Computed values

Calculations on hexagonal Zr₄C₂BiAs (space group P6̄m2, #187) with DFT (r2SCAN) yield a reflectivity at 450 nm of 38 %, a reflectivity at 550 nm of 54 %, a reflectivity at 633 nm of 56 % and a reflectivity at 650 nm of 56 %.
With DFT (r2SCAN), we obtain for HfTi3Ru2 (space group P4/mmm) a reflectivity at 450 nm of 57 %, a reflectivity at 550 nm of 54 %, a reflectivity at 633 nm of 58 % and a reflectivity at 650 nm of 59 %.
Calculations on trigonal V₂NbBaO₈ (space group P3̄m1, #164) with r2SCAN+U yield a reflectivity at 450 nm of 13 %, a reflectivity at 550 nm of 11 %, a reflectivity at 633 nm of 9 % and a reflectivity at 650 nm of 8 %.
Calculations on monoclinic Zr₈NS₂ (space group C2/m, #12) with DFT (r2SCAN) yield a reflectivity at 450 nm of 52 %, a reflectivity at 550 nm of 55 %, a reflectivity at 633 nm of 55 % and a reflectivity at 650 nm of 55 %.
Calculations on orthorhombic AgCuMg₄La₂ (space group Amm2, #38) with DFT (r2SCAN) yield a reflectivity at 450 nm of 68 %, a reflectivity at 550 nm of 69 %, a reflectivity at 633 nm of 68 % and a reflectivity at 650 nm of 68 %.
Calculations on ScPt5 (space group P-62m) with DFT (r2SCAN) yield a reflectivity at 450 nm of 53 %, a reflectivity at 550 nm of 58 %, a reflectivity at 633 nm of 65 % and a reflectivity at 650 nm of 66 %.
Calculations on tetragonal CuCo₈ (space group I4/mmm, #139) with DFT (r2SCAN) yield a reflectivity at 450 nm of 58 %, a reflectivity at 550 nm of 61 %, a reflectivity at 633 nm of 65 % and a reflectivity at 650 nm of 66 %.
With r2SCAN+rVV10, we obtain for CaSn3Se4 (space group Cmmm) a reflectivity at 450 nm of 49 %, a reflectivity at 550 nm of 47 %, a reflectivity at 633 nm of 46 % and a reflectivity at 650 nm of 45 %.